First-principles data

formula & space group & case & method & result \\
\hline
Co2ZrGe2 & I4/mmm & +1.6% biaxial strain in the (110) plane & PET-OMat-S (machine-learned potential) & lowest Γ-point phonon frequency excluding acoustic modes (imaginary reported as negative) 118.0 1/cm \\
rhombohedral La$_{4}$Ba$_{2}$SO$_{7}$ & R3m, #160 & (0001)-plane biaxial strain: +4.5% & r²SCAN & lowest Γ-point phonon frequency excluding acoustic modes (imaginary reported as negative) 52.93 1/cm \\
MgZn4SeTe4 & Imm2 & +1.2% uniaxial strain along [001] & r²SCAN & lowest Γ-point phonon frequency excluding acoustic modes (imaginary reported as negative) 38.76 1/cm; direction-averaged optical dielectric constant 6.951; mean long-wavelength refractive index 2.636 \\
tetragonal SnHgCuLiS$_{4}$ & I-4, #82 & - & MACE-MPA-0 (machine-learned potential) & lowest Γ-point phonon frequency excluding acoustic modes (imaginary reported as negative) 47.80 1/cm \\